Simulation summary

Within PBE+D3(BJ), In<sub>2</sub>SeS (Pm) is found to have a unit cell volume of 444.3 Å³, a number of formula units Z of 4 and a volume per atom of 27.77 Å³.
C3PN3 (R3m) was studied in r2SCAN+D4, where its unit cell volume (hexagonal axes, Z = 3) equals 487.2 Å³ and its volume per atom equals 23.20 Å³.
Hf<sub>2</sub>Ti<sub>2</sub>AlN<sub>3</sub> (P6<sub>3</sub>/mmc) was studied in GGA-PBE, where its unit cell volume equals 202.2 Å³ and its number of formula units Z equals 2.
Within GGA-PBEsol, Ca<sub>3</sub>PIBr<sub>2</sub> (P4/mmm) is found to have a unit cell volume of 205.9 Å³ and a number of atoms in the cell of 7.
Within r2SCAN meta-GGA, Fe<sub>2</sub>NiAl (F-43m) is found to have a unit cell volume (16 atoms) of 185.6 Å³.
Si<sub>2</sub>CGe (P3m1) was studied in rev-vdW-DF2, where its unit cell volume (Z = 2) equals 127.0 Å³.
WAlO<sub>4</sub> (Cmmm) was studied in rMS-RPBEl, where its unit cell volume equals 121.9 Å³ and its number of atoms in the cell equals 12.
BaCdPt2In (F222) was studied in GGA-PBEsol (remark: doubtful: it relaxed to a cell whose proportions differ from the given one's by over 8%), where its unit cell volume equals 465.7 Å³ and its number of formula units Z equals 4.
Within r2SCAN meta-GGA, SrZn<sub>2</sub>AsP (P3m1) is found to have a unit cell volume (Z = 1) of 107.0 Å³.
Within r2SCAN meta-GGA, W3Be4B4 (Immm) is found to have a unit cell volume (Z = 2) of 193.4 Å³.
Within GGA-PBEsol, SnPtTe<sub>4</sub> (Imma) is found to have a unit cell volume (Z = 4) of 727.6 Å³.
NiRu<sub>3</sub>Al<sub>4</sub> (Pmmm) was studied in r2SCAN meta-GGA, where its unit cell volume (8 atoms) equals 103.3 Å³ and its volume per atom equals 12.91 Å³.